DFT results

## triclinic KAg$_2$MnCl$_8$ [P-1]
r²SCAN+U+rVV10 results
principal EFG component V$_{zz}$ at the K site: 1.86 ×10²¹ V/m²
η$_Q$(K): 0.86
magnitude of the K quadrupole coupling constant: 2.71 MHz
highest nuclear quadrupole resonance frequency of potassium: 1.51 MHz
principal EFG component V$_{zz}$ at the Ag site: 1.36 ×10²¹ V/m²
η$_Q$(Ag): 0.77

## CuPd3O8 [C2/m]
r²SCAN+rVV10 results
principal EFG component V$_{zz}$ at the Cu site: -8.37 ×10²¹ V/m²
η$_Q$(Cu): 0.14
magnitude of the Cu quadrupole coupling constant: 44.5 MHz
highest nuclear quadrupole resonance frequency of copper: 22.3 MHz

## rhombohedral Zn$_3$Al$_2$ [R-3m]
DFT-r2SCAN results
principal EFG component V$_{zz}$ at the Al site: -0.31 ×10²¹ V/m²
η$_Q$(Al): 0.00
magnitude of the Al quadrupole coupling constant: 1.11 MHz
highest nuclear quadrupole resonance frequency of aluminum: 0.333 MHz

## triclinic Cu$_6$OF$_{11}$ [P1]
DFT-r2SCAN results
principal EFG component V$_{zz}$ at the O site: -16.0 ×10²¹ V/m²
η$_Q$(O): 0.73
magnitude of the O quadrupole coupling constant: 9.89 MHz
highest nuclear quadrupole resonance frequency of oxygen: 2.73 MHz

## tetragonal Na$_2$NpF$_8$ [I4/mmm]
r²SCAN+U results
principal EFG component V$_{zz}$ at the Na site: 0.034 ×10²¹ V/m²
η$_Q$(Na): 0.00
magnitude of the Na quadrupole coupling constant: 0.086 MHz
highest nuclear quadrupole resonance frequency of sodium: 0.043 MHz
principal EFG component V$_{zz}$ at the F site: 9.71 ×10²¹ V/m²
η$_Q$(F): 0.02

## Co5PtS8 [F-43m]
DFT-r2SCAN results
principal EFG component V$_{zz}$ at the Pt site: 0.00 ×10²¹ V/m²

## Ba4YPt3O12 [C2/m]
DFT-r2SCAN results
principal EFG component V$_{zz}$ at the Y site: -1.51 ×10²¹ V/m²
η$_Q$(Y): 0.06

## Sr3Pd3In [Cmcm]
DFT-r2SCAN results
principal EFG component V$_{zz}$ at the In site: 15.6 ×10²¹ V/m²
η$_Q$(In): 0.28
magnitude of the In quadrupole coupling constant: 290 MHz
highest nuclear quadrupole resonance frequency of indium: 48.1 MHz